Simulation summary

Q: What does SevenNet-l3i5 (machine-learned potential) give for IrAgAuZn₆ in Cm?
A: The conventional cell volume is 272.9 Å³ and the number of atoms in the cell is 18.

Task: estimate the r²SCAN+SOC result for Au₆InBi₅ in R32.
Answer: conventional cell volume (hexagonal axes, 36 atoms) 908.2 Å³ and volume per atom 25.23 Å³

Task: estimate the r2SCAN result for CaPdC₃ in P6/mmm.
Answer: conventional cell volume 137.4 Å³ and number of formula units Z 2

Task: estimate the GFN1-xTB (tight binding) result for Ga₃Al₃P₅As in P3m1.
Answer: conventional cell volume (12 atoms) 264.3 Å³

Task: estimate the r2SCAN result for Sc₂AuSi₃ in P6̄m2 (remark: doubtful: it relaxed to a cell whose proportions differ from the given one's by over 8%).
Answer: conventional cell volume (Z = 1) 106.1 Å³

Task: estimate the r2SCAN result for GdSc₅TeO₁₂ in P1.
Answer: conventional cell volume (Z = 1) 225.2 Å³

Q: What does rev-vdW-DF2 give for CaIn2F4 in I4/mmm?
A: The conventional cell volume is 245.0 Å³, the number of atoms in the cell is 14 and the volume per atom is 17.50 Å³.

Task: estimate the r²SCAN+D4 result for MgCd3Zn3Se7 in R3m.
Answer: conventional cell volume (hexagonal axes, 42 atoms) 1070 Å³

Task: estimate the PBEsol result for SnCl₂F in I4/mmm.
Answer: conventional cell volume 467.4 Å³, number of atoms in the cell 16 and volume per atom 29.22 Å³

Q: What does r²SCAN+U give for NiFeV₄O₁₂ in C2?
A: The conventional cell volume (Z = 2) is 481.0 Å³.

Task: estimate the r2SCAN result for beta-divanadium nitride in P3̄1m.
Answer: conventional cell volume (9 atoms) 92.97 Å³

Q: What does PET-OMat-S (machine-learned potential) give for ScPd₂AgGa₂ in P3̄m1?
A: The conventional cell volume is 100.8 Å³ and the number of formula units Z is 1.